DFT results

BaF₂(111) (fluorite structure)–Sc(0001) interface
functional: r2SCAN+rVV10
remark: this method failed a lab check: a work of adhesion's change between two substrates
ideal work of separation (W_sep): 0.88 J m-2
adhesion energy Wad (capped at twice the metal's surface energy): 0.88 J m-2
contact angle: 114 deg

LiCl(100) [Fm-3m]/AlInP₂(001) [P-4m2] [zincblende (100)] interface
functional: r2SCAN+rVV10
separation work: 0.307 J m-2
shortest interatomic distance across the interface: 2.57 Å
interface dipole potential: -0.225 eV

CuAl₂(110) [I4/mcm]/Sc₂Si₂O₇(010) [C2/m] interface
functional: r2SCAN+rVV10
remark: this method failed a lab check: work of separation
separation work: 1.63 J m-2

bilayer MoSe2
functional: r2SCAN+rVV10
remark: this method failed a lab check: work of separation
interfacial work of separation: 0.353 J m-2

R-3m KErS2(10-14) on P-4m2 Ga2AsP(100) [zincblende (110)]
functional: r2SCAN+rVV10
separation work: 0.686 J m-2
shortest interatomic distance across the interface: 2.41 Å
interface dipole potential: -1.34 eV

CoPt(101) [P4/mmm]/AlB₂(0001) [P6/mmm] interface
functional: r2SCAN+rVV10
separation work: 4.10 J m-2
shortest interatomic distance across the interface: 2.31 Å
ΔΦ (film relative to the substrate): 0.72 eV

CoSn₂(101) [I4/mcm]/BaCu₂S₂(001) [Pnma] interface
functional: r2SCAN+rVV10
remark: this method failed a lab check: work of separation
separation work: 1.32 J m-2

AuSn(10-10) [P6₃/mmc]/InPS₄(100) [I-4] interface
functional: r2SCAN+rVV10
remark: this method failed a lab check: work of separation
separation work: 0.60 J m-2

Pmc21 ScAlN2(110) [wurtzite (10-10)] on P4mm BaTiO3(110)
functional: r2SCAN+rVV10
separation work: 1.43 J m-2
shortest interatomic distance across the interface: 1.85 Å
interface dipole potential: 0.773 eV

LaRh₂(111) [Fd-3m]/MgAl₂Se₄(0001) [R-3m] interface
functional: r2SCAN+rVV10
remark: this method failed a lab check: work of separation
separation work: 0.86 J m-2

F-43m CuI(110) on F-43m CdSe(110), fit 2
functional: r2SCAN+rVV10
separation work: 0.22 J m-2
shortest interatomic distance across the interface: 2.40 Å
interface dipole energy: -0.09 eV

I-42m Cu2CdGeTe4(001) on Pm-3m BaZrO3(100)
functional: r2SCAN+rVV10
separation work: 0.82 J m-2
shortest interatomic distance across the interface: 1.93 Å
interface dipole potential: 0.39 eV

MoSi₂(001) [I4/mmm]/AlGaN₂(010) [Pmc2₁] [wurtzite (10-10)] interface
functional: r2SCAN+rVV10
remark: this method failed a lab check: work of separation
separation work: 2.95 J m-2

Cu(111) [Fm-3m]/GaP(111)B [F-43m] interface
functional: r2SCAN+rVV10
remark: this method failed a lab check: work of separation
separation work: 2.18 J m-2

R3m NiS(02-21) on F-43m CdTe(110)
functional: r2SCAN+rVV10
remark: this method failed a lab check: work of separation
separation work: 0.47 J m-2

C-ended WC(0001) (tungsten carbide structure)–Mo(110) interface
functional: r2SCAN+rVV10
ideal work of separation (W_sep): 8.35 J m-2
adhesion energy Wad (capped at twice the metal's surface energy): 6.74 J m-2
contact angle: 0 deg
interfacial distance: 1.43 Å

CaPtF₆(01-12) [R-3]/Cu₂CdSnTe₄(101) [I-42m] interface
functional: r2SCAN+rVV10
separation work: 0.491 J m-2
shortest interatomic distance across the interface: 2.00 Å
interface dipole potential: 1.80 eV

MoTe₂(0001) [P6₃/mmc]/SiC(110) [F-43m] interface, fit 3
functional: r2SCAN+rVV10
separation work: 0.496 J m-2
shortest interatomic distance across the interface: 2.99 Å
interface dipole potential: -0.713 eV

bilayer NaSnPO3F(OH)
functional: r2SCAN+rVV10
interfacial work of separation: 0.566 J m-2
interlayer shear stiffness: 30.8 GPa/nm
interlayer distance between facing atomic planes: 0.217 Å

LaOBr(001) [P4/nmm]/MgO(100) [Fm-3m] interface
functional: r2SCAN+rVV10
separation work: 0.290 J m-2
shortest interatomic distance across the interface: 3.07 Å
interface dipole potential: -0.225 eV

NdB₆(111) [Pm-3m]/Pd₂₀Te₇(10-11) [R-3] interface
functional: r2SCAN+rVV10
separation work: 2.22 J m-2
shortest interatomic distance across the interface: 2.16 Å
ΔΦ (film relative to the substrate): -0.85 eV

Cu₂SnTe₃(101) [Imm2]/ZrO₂(101) [P4₂/nmc] interface
functional: r2SCAN+rVV10
remark: this method failed a lab check: work of separation
separation work: 0.623 J m-2

Ti₃AlC₂(0001) [P6₃/mmc]/LaMg₂(111) [Fd-3m] interface
functional: r2SCAN+rVV10
separation work: 2.65 J m-2
shortest interatomic distance across the interface: 3.04 Å
ΔΦ (film relative to the substrate): 0.93 eV

ZnF₂(110) (rutile structure)–Ag(001) interface
functional: r2SCAN+rVV10
remark: this method failed a lab check: a work of adhesion's change between two substrates
ideal work of separation (W_sep): 0.61 J m-2
adhesion energy Wad (capped at twice the metal's surface energy): 0.61 J m-2
contact angle: 122 deg

Mo₂GaC(0001) [P6₃/mmc]/Ge(111) [Fd-3m] interface
functional: r2SCAN+rVV10
remark: this method failed a lab check: work of separation
separation work: 3.07 J m-2

LaZn₅(0001) [P6/mmm]/FeBO₃(0001) [R-3c] interface
functional: r2SCAN+rVV10
remark: this method failed a lab check: work of separation
separation work: 1.88 J m-2

NbN(10-10) [P-6m2]/PtSi(100) [Pnma] interface
functional: r2SCAN+rVV10
separation work: 2.01 J m-2
shortest interatomic distance across the interface: 1.73 Å
ΔΦ (film relative to the substrate): 0.43 eV

Nb₃B₄(001) [Immm]/YP(100) [Fm-3m] interface
functional: r2SCAN+rVV10
separation work: 2.41 J m-2
shortest interatomic distance across the interface: 2.54 Å
ΔΦ (film relative to the substrate): 0.18 eV

P-3m1 AgScSe2(10-10) on Fm-3m CaF2(111)
functional: r2SCAN+rVV10
separation work: 0.69 J m-2
shortest interatomic distance across the interface: 2.01 Å
interface dipole potential: 1.44 eV

PbF₂(111) [Fm-3m]/DyCl₃(010) [Cmcm] interface
functional: r2SCAN+rVV10
separation work: 0.56 J m-2
shortest interatomic distance across the interface: 2.11 Å
interface dipole potential: -0.75 eV

ZrGeO₄(001) [I4₁/a]/CaTe(100) [Fm-3m] interface
functional: r2SCAN+rVV10
separation work: 0.66 J m-2
shortest interatomic distance across the interface: 2.14 Å
interface dipole potential: 0.14 eV

Ni(100) [Fm-3m]/BaWO₄(001) [I4₁/a] interface
functional: r2SCAN+rVV10
remark: this method failed a lab check: work of separation
separation work: 1.05 J m-2